[r²SCAN] CaBi2SnO6 (R3, rhombohedral): volume of the conventional unit cell (hexagonal axes) = 445.3 Å³, number of formula units Z = 3
[PET-OMat-S (machine-learned potential)] Zn3S2Te (P3m1): cell volume = 139.1 Å³, number of formula units Z = 1, volume per atom = 23.18 Å³